Simulation summary

r2SCAN+rVV10 run on BaCuBi (P63/mmc) finished: cell volume V = 181.9 Å³, number of formula units Z = 2
DFT (PBEsol) run on AgCs₂As (Cmcm) finished: unit cell volume = 563.1 Å³, number of formula units Z = 4
DFT (PBEsol) run on Al₄Ga₃ScN₈ (P3m1) finished: unit cell volume (16 atoms) = 180.1 Å³
PET-OMat-S (machine-learned potential) run on Pb₂SSe (R3̄m) finished: cell volume V (hexagonal axes) = 342.2 Å³, number of atoms in the cell = 12, volume per atom = 28.52 Å³
r2SCAN+rVV10 run on Ag2HgPbS2Se2 (Fmm2) finished: unit cell volume (Z = 4) = 852.4 Å³
r2SCAN+rVV10 run on Ga₄NiTi₅ (P4/mmm) finished: unit cell volume (Z = 1) = 148.3 Å³
DFT (PBEsol) run on AlPtRuNb (I4̄m2) finished: volume of the unit cell (Z = 2) = 119.2 Å³, volume per atom = 14.90 Å³
r2SCAN meta-GGA run on HfNi6Ge (P-6m2) finished: cell volume V = 94.76 Å³, number of atoms in the cell = 8
r2SCAN+rVV10 run on MgCs₂H₄ (I4/mmm) finished: conventional cell volume = 264.2 Å³, number of formula units Z = 2
AM05 run on W₃Nb (Fm3̄m) finished: volume of the unit cell = 255.7 Å³, number of formula units Z = 4
PET-OMat-S (machine-learned potential) run on Li2NbVS4 (P-6m2) finished: volume of the unit cell = 121.7 Å³, number of atoms in the cell = 8
r2SCAN meta-GGA run on Cr₄MnCdS₈ (F4̄3m) finished: volume of the conventional unit cell = 1057 Å³, number of atoms in the cell = 56